Crystal & Space group & Functional & Remark & Volume of the conventional unit cell (5 atoms) [Å³] \\
\hline
HfBr4 & P-43m & r2SCAN+D3(BJ) & doubtful & 186.0 \\